Calculated properties

Mn₃HgS₂Te₂ [P3m1]; optB88-vdW (remark: not the ground state); total spin moment 14.84 μB/formula unit
SrLaGa₄ [P6/mmm]; DFT (r2SCAN); total spin moment 0.00 μB/formula unit
La₉Mg₂In [P4/mmm]; DFT (r2SCAN); total spin moment 0.00 μB/formula unit
Cr₂Mn₃As₃ [I4/mmm]; DFT (r2SCAN); total spin moment 4.44 μB/formula unit
Zr₂CoNi [Fm3̄m]; DFT (r2SCAN); total spin moment 0.2 μB/formula unit
B2 BeCo; WC; total spin moment 0.34 μB/formula unit
filled skutterudite PrRu₄P₁₂; DFT-PBE (remark: 4f moments left out); total spin moment 0.00 μB/formula unit
CoNiPt₂ [P6̄m2]; DFT (LDA) (remark: another spin order may be lower); total spin moment 3.26 μB/formula unit
EuAg2Sn3Sb [Pnma]; PBE+U (remark: another spin order may be lower); total spin moment 7.08 μB/formula unit
Li₅Tl₂ [R3̄m]; DFT (r2SCAN); total spin moment 0.00 μB/formula unit
L11 CuNi [R3̄m]; hybrid DFT (HSE06) (remark: doubtful; other calculations of this phase find no net moment); total spin moment 1.08 μB/formula unit
NbMoSi₄ [P6₂22]; DFT (r2SCAN); total spin moment 0.00 μB/formula unit
LiBaNbS₄ [I4̄]; r²SCANh; total spin moment 0.00 μB/formula unit
inverse Heusler Mn₂FeGa [F4̄3m]; revTPSS (remark: another spin order may be lower); total spin moment 6.91 μB/formula unit
Ba2CdWO6 [R3]; hybrid DFT (HSE06); total spin moment 0.00 μB/formula unit
WFePt₂ [P4/mmm]; DFT (r2SCAN) (remark: other calculations of this phase find no net moment); total spin moment 3.50 μB/formula unit
CoWN₂ [P6₃mc]; DFT (r2SCAN); total spin moment 0.00 μB/formula unit
LiBF₄ (lithium fluoroborate) [P3₁21]; DFT (r2SCAN); total spin moment 0.00 μB/formula unit
Na₂CdSiO₄ [Pc]; DFT (r2SCAN); total spin moment 0.00 μB/formula unit
Y₅Mg₄Ru₄ [I4/mmm]; DFT (r2SCAN); total spin moment 0.00 μB/formula unit
Cs₂Be₂F₇ [C2/m]; DFT (r2SCAN); total spin moment 1.00 μB/formula unit
Li3NbMo2Se4 [P-1]; r²SCANh; total spin moment 0.00 μB/formula unit
NiPd₂O₃ [Ama2]; r²SCAN+U; total spin moment 0.00 μB/formula unit
Sr2CaHgB4O10 [P-1]; DFT (r2SCAN); total spin moment 0.00 μB/formula unit
Ba₃GaSn₂O₉ [P3̄m1]; DFT (r2SCAN); total spin moment 1.00 μB/formula unit
Lu₃TlC [Pm3̄m]; DFT (r2SCAN); total spin moment 0.00 μB/formula unit
RbAlSi [P4/nmm]; r²SCAN+rVV10; total spin moment 0.00 μB/formula unit
Nb₃W₂Si₃C [P6₃/mcm]; r²SCAN+rVV10; total spin moment 0.00 μB/formula unit
Hf3V3N [Fd-3m]; DFT (r2SCAN); total spin moment 0.10 μB/formula unit
AcCuF₆ [C2/m]; DFT (LDA); total spin moment 0.00 μB/formula unit
ScFeGa [Amm2]; DFT (r2SCAN); total spin moment 1.72 μB/formula unit
MoWVSe6 [Cm]; vdW-DF2 (remark: another spin order may be lower); total spin moment 0.75 μB/formula unit